DFT results

| compound | symmetry | method | result |
|---|---|---|---|
| FeLaO3 | Imma, no. 74 | r²SCAN+U shifted to the HSE06 gap | refractive index at 589 nm (along a) 2.31; refractive index at 589 nm (along b) 2.30; refractive index at 589 nm (along c) 2.36 |
| Np2CdMgO8 | Cmmm, no. 65 | r²SCAN shifted to the HSE06 gap | refractive index at 589 nm (along a) 2.25; refractive index at 589 nm (along b) 1.99; refractive index at 589 nm (along c) 2.35 |
| Li2AgAsSe4 | I-4 | r²SCAN+rVV10 shifted to the HSE06 gap | refractive index at 589 nm (across c) 3.07; refractive index at 589 nm (along c) 3.41 |
| C14H20BClFeOSn | P-1, no. 2 | r²SCAN+rVV10 shifted to the HSE06 gap | refractive index at 589 nm (at 47° from c) 1.72; refractive index at 589 nm (at 46° from b) 1.74; refractive index at 589 nm (at 10° from a) 1.82 |
| BeFr3H5 | I4/mcm, no. 140 | r²SCAN shifted to the HSE06 gap | refractive index at 589 nm (across c) 1.83; refractive index at 589 nm (along c) 1.85 |
| C12H11ClN4O4 | P-1 | r²SCAN+rVV10 shifted to the HSE06 gap | refractive index at 589 nm (at 22° from b) 1.55; refractive index at 589 nm (at 34° from a) 1.95; refractive index at 589 nm (at 38° from c) 2.06 |
| Ti2RbCl6 | C2/m, no. 12 | r²SCAN+U+rVV10 shifted to the HSE06 gap | refractive index at 589 nm (along b) 1.17; refractive index at 589 nm (at 25° from c) 1.76; refractive index at 589 nm (at 24° from a) 1.78 |
| Ta2Mg2O7 | P-1, no. 2 | r²SCAN shifted to the HSE06 gap | refractive index at 589 nm (at 28° from a) 1.91; refractive index at 589 nm (at 45° from b) 1.94; refractive index at 589 nm (at 33° from c) 1.96 |
| HfMn2CaO6 | R3, no. 146 | r²SCAN+U shifted to the HSE06 gap | refractive index at 589 nm (across c) 2.95; refractive index at 589 nm (along c) 3.29 |
| Zn2Rb2Cs4O5 | Cm, no. 8 | r²SCAN shifted to the HSE06 gap | refractive index at 589 nm (at 34° from c) 1.81; refractive index at 589 nm (along b) 1.89; refractive index at 589 nm (at 38° from a) 1.90 |
| C12H11Cl2HgNOS | P-1, no. 2 | r²SCAN+rVV10 shifted to the HSE06 gap | refractive index at 589 nm (at 18° from b) 1.78; refractive index at 589 nm (at 51° from c) 1.93; refractive index at 589 nm (at 39° from c) 2.06 |
| PdCs4As2S8 | P-1, no. 2 | r²SCAN+rVV10 shifted to the HSE06 gap | refractive index at 589 nm (at 34° from a) 2.09; refractive index at 589 nm (at 41° from b) 2.10; refractive index at 589 nm (at 38° from c) 2.33 |